Calculated properties

compound, space group, theory, magnetic moment per atom [μB per atom]
Sr6NiAg, P-31c, DFT-r2SCAN, 0.0
Tl2GaTiCl6, P-1, r2SCAN+U+rVV10, 0.1